First-principles data

1. rhombohedral LaY2Fe9 [#166]: r2SCAN unit cell volume (hexagonal axes, Z = 3) 582.1 Å³
2. tetragonal Ac2HfN2O2 [#139]: revTPSS unit cell volume (14 atoms) 230.2 Å³
3. rhombohedral Ag2TaSbO6 [#148]: AM05 unit cell volume (hexagonal axes) 362.6 Å³, number of atoms in the cell 30
4. tetragonal Ru2Ga3 [#139]: PBEsol unit cell volume (10 atoms) 136.6 Å³
5. monoclinic InGaO3 [#8]: PET-OMat-S+D3(BJ) (machine-learned potential) unit cell volume (20 atoms) 247.4 Å³, volume per atom 12.37 Å³
6. monoclinic ZrTiN2O [#8]: MACE-MPA-0 (machine-learned potential) unit cell volume (Z = 6) 340.6 Å³
7. monoclinic K3Nb2AsSe11 [#9]: BLYP (remark: it relaxed far from the starting structure) unit cell volume 2294 Å³, number of atoms in the cell 68
8. orthorhombic Ba2SiGe [#38]: MACE-MPA-0 (machine-learned potential) unit cell volume (8 atoms) 260.8 Å³
9. monoclinic Na2LaSbTe3S [#6]: PBEsol unit cell volume 242.3 Å³, number of atoms in the cell 8, volume per atom 30.29 Å³
10. high-pressure orthorhombic FeP4: r2SCAN unit cell volume 281.6 Å³, number of atoms in the cell 20
11. orthorhombic Rh2HfSi [#63]: r2SCAN unit cell volume (Z = 4) 241.9 Å³
12. orthorhombic FeSn2 [#70]: SevenNet-0 (machine-learned potential) unit cell volume 895.8 Å³, number of formula units Z 16
13. monoclinic In2GaAs3 [#9]: PBEsol+D3(BJ) unit cell volume 619.8 Å³, number of formula units Z 4, volume per atom 25.83 Å³
14. Co2Al2Sn [P-3m1]: PET-OMat-S (machine-learned potential) unit cell volume 75.63 Å³, number of atoms in the cell 5, volume per atom 15.13 Å³
15. tetragonal CoGa2 [#123]: PET-OMat-S (machine-learned potential) unit cell volume 45.68 Å³, number of formula units Z 1
16. monoclinic Li5BiO5 [#12]: PBEsol unit cell volume 232.1 Å³, number of atoms in the cell 22, volume per atom 10.55 Å³
17. monoclinic GaSiSn2Bi2 [#6]: LDA unit cell volume 145.5 Å³, number of atoms in the cell 6
18. monoclinic MgZn5Se6 [#8]: HSE06 unit cell volume (Z = 2) 568.7 Å³, volume per atom 23.70 Å³
19. tetragonal K3Rh6Ge2Sb4 [#139]: PBEsol unit cell volume (30 atoms) 692.4 Å³, volume per atom 23.08 Å³
20. Mo2RuNi [Pmm2]: OFR2 unit cell volume (Z = 1) 54.74 Å³, volume per atom 13.68 Å³
21. monoclinic MoReS4 [#8]: rVV10 unit cell volume 443.1 Å³, number of atoms in the cell 24
22. orthorhombic BaPd5Si2 [#71]: r2SCAN unit cell volume (Z = 2) 288.8 Å³
23. Ca3Au8Sn3 [C2/m]: r2SCAN unit cell volume 619.1 Å³, number of atoms in the cell 28, volume per atom 22.11 Å³
24. MgCdZn2TeSe3 [Cm]: r2SCAN unit cell volume 424.7 Å³, number of formula units Z 2